When monoclinic Li5Cr2O7 [#15] is calculated with r2SCAN+U+rVV10, the volume of the unit cell is 916.2 Å³ and the number of atoms in the cell is 112. When tetragonal LiCd2GaS4 [#82] is calculated with HSEsol, the volume of the unit cell (Z = 2) is 349.3 Å³.